* GaSc₂Al₃N₆ (P3m1): r2SCAN formation energy -1.44 eV per atom
* V₂Mn₃Al (P-3m1): LDA formation energy -0.28 eV per atom
* SnGe₂ (Imma): PET-OMat-S (machine-learned potential) formation energy 0.05 eV per atom
* Rb4RhSbBr12 (P4/mmm): r²SCAN+rVV10 formation energy -1.23 eV per atom
* Cs2La2S3 (P-3m1): rev-vdW-DF2 formation energy -1.76 eV per atom
* Ta₂Nb₃Pd (Cmmm): MACE-MPA-0 (machine-learned potential) formation energy -0.09 eV per atom
* YMg₂Al (P4/mmm): r2SCAN formation energy -0.22 eV per atom
* Pt10GaSn (P-1): HSE06 formation energy -0.34 eV per atom
* Ga₂TeSe₂ (Cc): r²SCAN+rVV10 formation energy -0.58 eV per atom
* ErPtSb (F-43m): r2SCAN formation energy -1.35 eV per atom
* Hf5Sn3 (P63/mcm): PET-OMATPES (a learned potential that was trained on r²SCAN), at its own relaxed structure and not DFT's formation energy -0.43 eV per atom
* NbVSi (P4/nmm): LDA (remark: doubtful: it includes the strain energy of another functional's geometry) formation energy -0.65 eV per atom
* ZrCo₆Si₄ (P-6m2): r2SCAN formation energy -0.52 eV per atom
* YIn2Ga2N5 (Imm2): PET-MAD-S 1.6+D3(BJ) (machine-learned potential) formation energy -0.61 eV per atom
* SrCdSi (P6₃/mmc): WC formation energy -0.44 eV per atom
* MnHgBr₂ (C2/m): PBEsol formation energy -0.55 eV per atom